- trigonal InGaSb2 in P3m1: PET-MAD-S 1.6 (machine-learned potential) cell volume 127.9 Å³, number of formula units Z 1
- titanium dioxide(B): PBE cell volume (24 atoms) 292.4 Å³, volume per atom 12.18 Å³
- tetragonal Pt4Ni3Pd3Cu2 in I4/mmm: HISS (remark: doubtful) cell volume 334.4 Å³, number of formula units Z 2, volume per atom 13.93 Å³
- tetragonal Mn2CoGa in P4/mmm: r2SCAN cell volume (Z = 1) 52.00 Å³
- rhombohedral Pt2Cu3Ag2 in R3m: PBEsol cell volume (hexagonal axes, 21 atoms) 294.0 Å³
- monoclinic LiLuSi2O6 in C2/c: PBE cell volume (Z = 4) 485.6 Å³
- hexagonal TiP (titanium phosphide) in P6_3/mmc: r²SCAN+rVV10 cell volume 123.0 Å³, number of formula units Z 4
- hexagonal NbMnFe4 in P6_3mc: PBEsol cell volume 142.5 Å³, number of formula units Z 2
- monoclinic C4H14Br2CoN2O6 in P2_1/c: PET-OMat-S (machine-learned potential) cell volume 674.3 Å³, number of formula units Z 2
- Sc2Mo in I4/mmm: r2SCAN cell volume 125.5 Å³, number of formula units Z 2
- HgIrLi2 in I4/mmm: SG4 cell volume (Z = 2) 115.0 Å³, volume per atom 14.38 Å³
- CsRhAgAs in P4/nmm: PBE cell volume (8 atoms) 224.2 Å³